Simulation summary

cubic EuPt₂ (space group Fd-3m) / PBE / shear modulus 59.2 GPa / Young's modulus 155 GPa
La3Mo4O16F (space group P-1) / r2SCAN+rVV10 / shear modulus 29 GPa / Young's modulus 75 GPa
orthorhombic zirconia (ZrO₂) (space group Pca2₁) / PBE / shear modulus 94 GPa / Young's modulus 241 GPa [experiment: ZrO2 (monoclinic, P21/c): shear modulus 96.5 GPa; ZrO2 (phase not stated): Young's modulus 210 GPa (approximate)]
tetragonal LaMg₄Si₃ (space group P4/mmm) / r²SCAN / shear modulus 43 GPa / Young's modulus 106 GPa
monoclinic ZnSi₄P₄Br₂ (space group Pm) / r2SCAN+rVV10 / shear modulus 27 GPa / Young's modulus 68 GPa
rhombohedral Mg₅Be₂B₁₂ (space group R-3m) / PBE / shear modulus 115 GPa / Young's modulus 274 GPa
trigonal Ba₂PtOsN₂ (space group P-3m1) / r2SCAN+rVV10 / shear modulus 27 GPa / Young's modulus 72 GPa
monoclinic Ho₂Au₅ (space group P2₁/m) / PBE / shear modulus 31.8 GPa / Young's modulus 87 GPa